Computed values

r²SCAN, on the structure from r²SCAN+rVV10, of the electrons alone, at long wavelengths run on Cu₂S₄TiTl₂ [#132] finished: n (r²SCAN) = 2.843, r2SCAN birefringence = 0.073